BaBr2(001)/Ge2Sb2Te5(0001) heterointerface; r2SCAN+rVV10 with HSE06 band edges; valence band step from Ge2Sb2Te5 to BaBr2 -1.82 eV; conduction band step from Ge2Sb2Te5 to BaBr2 3.04 eV
F-43m AlP(110) on P-4m2 InGaP2(100) [zincblende (110)], fit 3; r2SCAN+rVV10 (remark: this method missed its lab check); valence band step from InGaP2 to AlP -0.82 eV; conduction band step from InGaP2 to AlP -0.32 eV
Fm-3m RbBr(100) on Pnma SrGd2O4(001); r2SCAN+rVV10 with HSE06 band edges (remark: 4f levels left out); valence band step from SrGd2O4 to RbBr -0.636 eV; conduction band step from SrGd2O4 to RbBr -0.363 eV
I4/mmm Ca4Sb2O(001) on R-3c AlF3(10-14); r2SCAN+rVV10 with HSE06 band edges; valence band step from AlF3 to Ca4Sb2O 7.22 eV; conduction band step from AlF3 to Ca4Sb2O -2.16 eV
RbBr(100)/K2PtCl4(201) heterointerface, fit 2; r2SCAN+rVV10 with HSE06 band edges; valence band step from K2PtCl4 to RbBr -0.232 eV; conduction band step from K2PtCl4 to RbBr 2.06 eV
Zn2SnO4(100) [spinel (110)]/TmNiSb(110) heterointerface; r2SCAN+rVV10 with HSE06 band edges (remark: 4f levels left out); valence band step from TmNiSb to Zn2SnO4 -2.87 eV; conduction band step from TmNiSb to Zn2SnO4 -0.441 eV
cubic CdS(110)/AlInAs2(112) [zincblende (110)] heterointerface, fit 2; r2SCAN+rVV10 (remark: not checked against measurements); valence band step from AlInAs2 to CdS -1.10 eV; conduction band step from AlInAs2 to CdS -0.72 eV
CaTe(100)/orthorhombic BaTiO3(100) heterointerface; r2SCAN+rVV10 with HSE06 band edges; valence band step from BaTiO3 to CaTe 3.18 eV; conduction band step from BaTiO3 to CaTe 1.68 eV
Ga2AsP(001) [zincblende (100)]/BeTe(100) heterointerface, fit 2; r2SCAN+rVV10 with dielectric-dependent hybrid r2SCAN band edges (remark: not checked against measurements); valence band step from BeTe to Ga2AsP -0.14 eV; conduction band step from BeTe to Ga2AsP -1.02 eV
KF(100)/SrTiN2(001) heterointerface; r2SCAN+rVV10 with HSE06 band edges; valence band step from SrTiN2 to KF -5.59 eV; conduction band step from SrTiN2 to KF 0.89 eV
SrS(100)/Rb2HgO2(001) heterointerface; r2SCAN+rVV10 with HSE06 band edges; valence band step from Rb2HgO2 to SrS 1.64 eV; conduction band step from Rb2HgO2 to SrS 1.66 eV
GaAs(100)/Pb2ZrTiO6(110) [perovskite (100)] heterointerface; r2SCAN+rVV10 with HSE06 band edges; valence band step from Pb2ZrTiO6 to GaAs 1.95 eV